compound  space group  method  undoped conductivity σ along lattice vector a divided by scattering time τ at 600 K [×10¹⁸ per Ω m s]  undoped conductivity σ along lattice vector a divided by scattering time τ at 900 K [×10¹⁸ per Ω m s]  undoped electrical conductivity over relaxation time along the c axis at 600 K [×10¹⁸ per Ω m s]  undoped electrical conductivity over relaxation time along the c axis at 900 K [×10¹⁸ per Ω m s]
In₂AlAs₃  I4̄m2  HSE06 + SOC  0.00012  0.0069  9.4e-05  0.0054